{"compound": "trigonal As4 Au2 Ba3 Zn2", "space_group": "P-3m1", "system": "-1.5% strain applied along the [1-100] axis", "method": "SevenNet-l3i5 (machine-learned potential)", "atomic volume [Å³/atom]": 26.9}